Sr2AuAsO6 (C2/m) / HSE / shortest center-to-vertex distance in the As coordination polyhedron 1.770 Å / longest As–neighbour distance in the first coordination sphere 1.898 Å